monoclinic HfPaCe2N4 (space group No. 10) was studied in DFT-r2SCAN, where its density of states at the Fermi level with spin-orbit coupling equals 0.64 per eV per atom.